Simulation summary

Within r2SCAN+rVV10, triclinic C14H19IN2 in P-1, triclinic is found to have an energy above hull of 129 meV/atom, a cohesive energy of 4.64 eV/atom, a density of 1.66 g/cm³ and a formation energy with spin-orbit coupling of -0.101 eV/atom.
Within DFT (LDA), tetragonal Al3In2PAs4 in I-4m2, tetragonal is found to have an energy of formation of -0.4 eV per atom.
A random alloy of FexPb1−xPt3 (x = 0.75) in Pm-3m, cubic was studied in DFT-r2SCAN, where its mixing energy equals 20.8 meV/atom, its interaction parameter equals 0.443 eV per shared site, its density equals 18.41 g/cm³ and its volume above Vegard's law equals 0.4 %.
F on O's site in Ca4Bi2O in I4/mmm was studied in DD-RSH-CAM, where its transition level above valence band (+1/0) equals 1.55 eV and its transition level below conduction band (+1/0) equals 0.00 eV.
Within r2SCAN+rVV10, Ba2LaAlS5 in Cmc21 (remark: without LO-TO splitting) is found to have a top optical phonon of 499 cm⁻¹.
monoclinic SbXe2F9 in Cc, monoclinic was studied in r2SCAN+rVV10 shifted to the HSE06 gap, where its onset of direct absorption at 1 per μm equals 4.11 eV, its calculated onset above band gap equals 0.17 eV, its onset of direct absorption at 10 per μm equals 4.39 eV, its direct absorption at 589 nm equals 0.00 per μm and its efficiency of an ideal solar cell 0.5 μm thick by direct absorption equals 0.0 %.
Within DFT-r2SCAN, La2Mg4IrPd in Amm2 is found to have a width of hyperbolic range of 0.00 eV and a mean interband ε2 from 800 to 2500 nm of 35.
Within r2SCAN+rVV10 shifted to the HSE06 gap, monoclinic AgYTeSe in P2_1, monoclinic is found to have a refractive index at long wavelengths of 2.93, an electronic permittivity of 8.61, a refractive index at 589 nm of 3.48, a birefringence at long wavelengths of 0.096, a birefringence at 589 nm of 0.016 and an onset of direct absorption at 1 per μm of 2.03 eV.
monoclinic TmV31C31H in Cm, monoclinic was studied in DFT-r2SCAN, where its volume equals 9 Å³ per atom.
Within DFT-r2SCAN, LaGaOS2 in Pbcm is found to have a static permittivity of 22.
Within DFT-HSE06, a triclinic Ag2Te4O11(100) slab in P-1, triclinic (O (out of AgTeO4) termination above half a layer of Ag2Te2, O, O, AgTeO3 (out of AgTeO4) and 3 O, from the bulk band edges) is found to have a surface electron affinity of 4.1 eV.
tetragonal zinc silicon arsenide (101) deposited on tetragonal silver aluminum sulfide (101) was studied in r2SCAN+rVV10 with HSE06 band edges (remark: this method missed its lab check), where its valence offset (film less substrate) equals 1.02 eV and its conduction offset (film less substrate) equals -0.48 eV.